[r²SCAN] AlNb3(AsO4)6 [R3]: phonon frequency ω of the mode with the highest Raman intensity = 815 cm⁻¹, percent area of the most intense Raman band = 13, absolute Raman scattering efficiency of the strongest line = 110 ×10⁻⁹ per cm per sr, total Raman efficiency S_tot = 860 ×10⁻⁹ per cm per sr, Tr(ε_∞)/3 = 3.39
[rVV10] CdI2-type CaI2 [#164]: V/N = 40.0 Å^3/atom
[HSE] beta-SiC, W substitutional on Si: double donor level (+/2+) above E_v = 1.11 eV, double donor level (+/2+) below E_c = 1.12 eV, donor level (0/+) above E_v = 1.77 eV, donor level (0/+) below E_c = 0.46 eV; vs experiment: SiC (4H, P63mc): defect level below the conduction band = 1.45 eV (for W, deep donor (+/0), approximate optical photoionization threshold, photo-induced absorption threshold)
[r²SCAN] Zr2O9As2 [#12], at 600 K: phonon frequency at 50% of cumulative κ_lat (grain size 100 nm) = 83 cm⁻¹, phonon frequency at 90% of cumulative κ_lat (grain size 100 nm) = 369 cm⁻¹
[HSE06+D3(BJ)] Ti5SSe5Te4 [P3m1] (remark: doubtful: it includes the strain energy of another functional's geometry): ΔE_f = -1.10 eV/atom
[HSE] Tl2ZnTa [#123]: calculated VBM–CBM gap = 0.00 eV
[r²SCAN] Pd9V2Mg [#123]: mean Bader basin volume V_Bader of Mg = 5.5 Å³, mean Bader basin volume V_Bader of V = 10.0 Å³, mean Bader basin volume V_Bader of Pd = 16.8 Å³
[r²SCAN] Al2CoHf [#63]: mean Bader basin volume V_Bader of Hf = 15.0 Å³, mean Bader basin volume V_Bader of Co = 25.4 Å³, mean Bader basin volume V_Bader of Al = 10.3 Å³
[r²SCAN] amorphous Ni75Y17Fe8 (remark: a learned potential made the glass): gravimetric density = 7.805 g/cm^3, energy of formation from the elements = -0.129 eV/atom
[LDA+U] CoSrO6I [#149]: wavenumber of the lowest-lying optical phonon at the Brillouin zone centre (negative if imaginary) = 133.9 cm⁻¹
[LDA (VWN)] MgLa2ZrO6 [R-3]: electron effective mass m* = 2.29 m0
[r²SCAN+rVV10 and r²SCAN] Ca5Sb3F [I4/mcm]: average LO phonon energy = 23 meV
[r²SCAN] ZnCo2Ti3 [#123]: ⟨ε_2^inter⟩ (800–2500 nm) = 35
[r²SCAN] Au3In0.5Sc0.5 [#59], random solid solution: alloy mixing energy E_mix = 6.1 meV/atom, mixing enthalpy interaction parameter = 0.097 eV per shared site, volumetric mass density = 15.33 g/cm^3, (V − V_Vegard)/V_Vegard = 0.0 %
[r²SCAN] PtRh3Sr2 [#166]: ΔE_f = -0.48 eV/atom
[r²SCAN] MnZrTiSe4 [Cm]: electronic DOS at the Fermi energy = 0.26 per eV per atom